monoclinic C4H14N2O11S2U (C2/c, #15) by r²SCAN with spin–orbit coupling → valence-band spin splitting 0.00 meV, α (VB spin splitting) 0.00 eV Å, spin splitting ΔCB 0.00 meV, conduction-band spin-splitting coefficient α 0.00 eV Å
In7P5As2 (R3m) by r²SCAN → formation energy per atom -0.38 eV/atom
monoclinic Mg2B(010) surface (C2/m, #12), 9.4 Å thick layer by r²SCAN+rVV10 → WF 3.86 eV
T′-Nd2CuO4 by r²SCAN (remark: 4f levels left out) → energy above the convex hull 0.0 meV/atom, calculated density 7.22 g cm⁻³, net non-4f magnetic moment 0.00 μB per formula unit [lab value: density 7.3 g/cm³ (tetragonal)]
monoclinic Ti8ON3 (C2/m, #12) by r²SCAN → incompressibility 191 GPa
tetragonal Cr5Ge3 (I4/mcm, #140) by MS2 → volume 13.1 Å^3/atom
rhombohedral MgS (R3m, #160) by r²SCAN (remark: signs depend on the cell's orientation) → Pockels tensor component r33 (electronic part) -0.27 pm/V, Pockels tensor component r13 (electronic part) 0.21 pm/V, Pockels tensor component r51 (electronic part) 0.21 pm/V, Pockels tensor component r22 (electronic part) 0.11 pm/V
orthorhombic HoWB4 (Pbam, #55) by r²SCAN → rigidity modulus 208 GPa, Young's modulus E 482 GPa, Poisson's coefficient ν 0.16, calculated density 10.3 g cm⁻³, hydrostatic bulk modulus 233 GPa, A^U 0.04